Within r2SCAN+rVV10, tetragonal ScTiSn (space group P4/nmm, tetragonal) is found to have a unit cell volume (6 atoms) of 128.5 Å³.
MnFe3 (space group Pm-3m) was studied in r²SCAN (remark: doubtful), where its unit cell volume (Z = 1) equals 40.12 Å³.
Within r2SCAN+rVV10, tetragonal Nb₄S₉Br₈ (space group I4mm, tetragonal) is found to have a unit cell volume (Z = 2) of 1135 Å³.
cubic CePtBi (space group F-43m, cubic) was studied in PET-OMat-S (machine-learned potential), where its unit cell volume equals 323.6 Å³ and its number of atoms in the cell equals 12.